DFT (r2SCAN) predicts that Na1 Nb1 O2 (P63/mmc, #194) has an ion-clamped dielectric constant (r²SCAN) of 7.76.